Computed values

HSE12s run on moganite (silicon dioxide), +3% biaxial strain in the (100) plane (remark: doubtful) finished: calculated energy gap = 7.8 eV [experiment: unstrained SiO2 (phase not stated): band gap = 9.1 eV (298 K)]
r²SCAN+rVV10 run on amorphous Y83Si17 oxynitride with 43% N (remark: a learned potential made the glass) finished: harmonic c_V at 100 K = 0.189 J/g·K, harmonic c_V at 150 K = 0.286 J/g·K, harmonic c_V at 200 K = 0.358 J/g·K, harmonic c_V at 250 K = 0.410 J/g·K, harmonic c_V at 300 K = 0.448 J/g·K, harmonic c_V at 400 K = 0.496 J/g·K
PBE0 run on m-hafnium dioxide, tantalum-nitrogen pair (Ta_{Hf}–N_{i}) (remark: Ta_Hf–N_i(-2) can rearrange into a lower defect; Ta_Hf–N_i can rearrange into a lower defect) finished: (2-/0) CTL above the VBM = 3.87 eV, (3-/2-) CTL above the VBM = 5.69 eV
DFT-r2SCAN run on Sc4ZrRh5 [P4/mmm] finished: shortest Sc–Rh distance = 2.77 angstrom, shortest Zr–Rh distance = 2.80 angstrom
r²SCAN shifted to the HSE06 gap+SOC run on RbNaPb2As2 [P3m1] finished: calculated absorption onset relative to the band gap = 0.09 eV, direct optical absorption onset E_onset at 10 μm⁻¹ = 1.51 eV, direct contribution to the absorption coefficient at 589 nm = 27 per μm, maximum theoretical PV efficiency for a 0.5-micrometer-thick absorber (direct absorption only) = 6.5 %
r²SCAN shifted to the HSE06 gap run on CaRhRuO6 [P-31c] finished: calculated absorption onset relative to the band gap = 0.11 eV, direct optical absorption onset E_onset at 10 μm⁻¹ = 1.37 eV, direct contribution to the absorption coefficient at 589 nm = 47 per μm, maximum theoretical PV efficiency for a 0.5-micrometer-thick absorber (direct absorption only) = 29.2 %
DFT-HSE06 run on germanium (Ge), bismuth-indium pair (Bi_{Ge}–In_{Ge}) finished: pair binding energy (energy cost of separating the pair) for Bi_{Ge}[+] + In_{Ge}[-] ⇌ (Bi_{Ge}–In_{Ge})[0] = 0.41 eV
r²SCAN+U run on platinum cobaltate (CoPtO2) [R-3m] finished: perceptual lightness L* = 68, a* coordinate in CIELAB color space = 5, CIELAB b* = -7, chroma C* = 8
DFT-r2SCAN run on Fe4Ni5Zn [Pmmm] finished: G-modulus = 83 GPa, elastic modulus (E) = 216 GPa
r²SCAN+rVV10 run on GaGeAsS [P3m1] finished: shortest Ga–S distance = 2.36 angstrom, shortest Ge–As distance = 2.42 angstrom
MACE-MPA-0 (machine-learned potential) run on LaScSbTe [R3m] finished: lowest zone-centre optic mode frequency (negative when imaginary) = 101.9 1/cm
r²SCAN+rVV10 run on caesium lead iodide (CsPbI3) [Cmcm], neutral cesium vacancy, 30-atom cell, from the pure elements (remark: doubtful: it includes the strain energy of another functional's geometry) finished: defect formation enthalpy ΔH_f = 4.6 eV
SCAN run on BaGe2Te3 [P-3m1], on the lattice of BaSn2Te3 finished: calculated energy gap = 1.0 eV
r²SCAN+D3(BJ)-ATM+SOC run on Sn3S3Se2Te [R3] finished: E_form = -0.4 eV per atom
DFT-r2SCAN run on La2Zn4GaGe3 [P-4m2] finished: perceptual lightness L* = 80, a* coordinate in CIELAB color space = 0.00, CIELAB b* = 0.00, chroma C* = 0.00
DFT-r2SCAN run on V2In [I4/mmm] finished: Drude plasma energy ħΩ_p = 2.76 eV, Fermi velocity v_F (rms) = 2.06 ×10⁵ m/s, figure of merit ρ_0λ = 13.8 ×10⁻¹⁶ Ω m², minimum plasma frequency = 1.20 eV, largest principal plasma frequency = 3.28 eV, resistivity scaling figure of merit ρλ for the best axis = 9.92 ×10⁻¹⁶ Ω m²